Calculated properties

- CsDyMgSe3 (Cmcm, orthorhombic), (011) facet: r²SCAN+rVV10 surface energy 0.51 J m⁻²